Simulation summary

Within r2SCAN, Hf3TaMn4 (space group P4/mmm) (remark: doubtful) is found to have a magnetic moment of 2.31 μB per formula unit.

La2Ge2Se (space group R-3m) was studied in r2SCAN+rVV10, where its net moment equals 0.00 μB per formula unit.